Simulation summary

Crystal; Symmetry; Case; Method; Remark; Result
Ni8Ru; I4/mmm; -; r2SCAN; -; calculated VBM–CBM gap 0.00 eV
La₂NiAl₄Ge₂; #139; -; PET-OMat-S (machine-learned potential); -; atomic volume 20.4 A^3/atom
Ag₇MgF₁₂; #148; -; HSE06; -; calculated bandgap Eg for a single spin orientation 3.56 eV
Ag₂SnF₇; #15; -; r2SCAN; -; "elastic stiffness constant C11 146 GPa; elastic stiffness constant C12 63.9 GPa; elastic stiffness constant C13 18.0 GPa; elastic stiffness constant C22 110 GPa; elastic stiffness constant C23 18.5 GPa; elastic stiffness constant C33 52.0 GPa"
Y₈GeP₃Se₄; #166; -; r2SCAN; -; "Y 4d orbital occupancy per atom 2.0; Ge 4s orbital occupancy per atom 1.3; DOS-weighted average of E − EF over occupied Ge 4s states -8.56 eV; Ge 4p orbital occupancy per atom 3.3; DOS-weighted average of E − EF over occupied Ge 4p states -2.00 eV; P 3p orbital occupancy per atom 4.0"
NaPd2AuSi2; Imma; (010) surface; r2SCAN; -; workfunction 3.68 eV
batisite (Na₂BaTi₂Si₄O₁₄); #46; -; r2SCAN; -; "powder SHG coefficient 3.99 pm/V; d_max for E(2ω) ∥ E(ω) 5.83 pm/V; Miller's delta 0.434 pm/V"
C₂₂H₁₆O₂; #1; -; r2SCAN+rVV10; -; atomic volume 9.4 A^3/atom
AgAlTeSe; #24; missing Te atom (V(Te)); HSE06; -; "ε(+2/0) − Ev 0.70 eV; Ec − ε(+2/0) 1.37 eV; acceptor ionization energy (0/-1) 1.45 eV; Ec − ε(0/-1) 0.62 eV; ε(-1/-2) − Ev 1.48 eV; Ec − ε(-1/-2) 0.58 eV"
ordered Sc₇Zr₀.₅Ti₀.₅; #38; -; r2SCAN; -; "elastic stiffness constant C44 34.3 GPa; elastic stiffness constant C55 37.6 GPa; elastic stiffness constant C66 37.3 GPa"
La₄Ag₂Au₅; #10; -; r2SCAN; -; "average partial charge on lanthanum by Bader partitioning 1.60 e; average partial charge on silver by Bader partitioning -0.55 e; average partial charge on gold by Bader partitioning -1.06 e"
C14H11Cl2NO; Cc; -; r2SCAN+rVV10; -; "C 2p orbital occupancy per atom 2.7; occupied C 2p band centre relative to the VBM -4.72 eV; H 1s orbital occupancy per atom 0.7; occupied H 1s band centre relative to the VBM -5.50 eV; O 2p orbital occupancy per atom 4.7; occupied O 2p band centre relative to the VBM -3.23 eV"
amorphous La₀.₈Ti₀.₂O₁.₆/GaN gate stack; -; -; r2SCAN; a learned potential made the glass; "dielectric layer mass density 5.736 g cm⁻³; electronic dielectric constant of the gate insulator 4.230"
K2F3; Imma; -; r2SCAN; -; "average QTAIM atomic volume of K 19.2 Å3; average QTAIM atomic volume of F 17.2 Å3"
Co4Ag2AlSn; P4/mmm; 2 + 2 superlattice; PBEsol+DMFT; -; "maximum dynamically screened moment of a d shell in the paramagnetic state 0.583 μB; maximum equal-time d-shell moment 1.477 μB; m*/m_band 2.054"
Gd₆TeO₁₂; #148; -; r2SCAN; -; maximum local spin magnetic moment μ_spin within a sphere 6.83 μB
Y₂AgAuO₄; #187; -; r2SCAN; signs depend on the cell's orientation; EO coefficient r22 -0.19 pm/V
Tl₆MnCl₈; #225; -; r2SCAN+U+rVV10; -; mean Mn spin magnetic moment including the spin polarization it induces 5 μB
ordered Mg₀.₈Cd₀.₂S; #160; -; LDA; -; calculated VBM–CBM gap 2.03 eV
Cs₂Pt₃S₄; #69; -; r2SCAN+rVV10; -; "mean vibrational wavenumber of the Cs sublattice 59 cm^-1; mean vibrational wavenumber of the Pt sublattice 115 cm^-1; mean vibrational wavenumber of the S sublattice 276 cm^-1"
monolayer WSSe (Se side down) on NiAl(110); -; -; r2SCAN+rVV10; -; "rigid work of separation 0.356 J m-2; interlayer distance 3.51 Å; WF of the contact 4.88 eV; vacuum level with the sheet relative to that without it 0.532 eV"
FeRhO₃; #194; -; r2SCAN+U; -; D_calc 6.36 g cm⁻³
Ru₄Be₃Si; #123; -; r2SCAN; -; "D_calc 8.59 g cm⁻³; E_hull (compound itself excluded from the hull) 102 meV per atom; cohesive energy (E_coh) 5.51 eV atom⁻¹; N(EF) 0.78 per eV per atom"
Sr₃CaCoO₆; #167; -; r2SCAN+U; -; magnetic polarization J 0.078 T